{"compound": "Pd5SnSe2 (0 0 1) surface", "space_group": "I4/mmm", "method": "r2SCAN+rVV10", "workfunction [eV]": 5.0}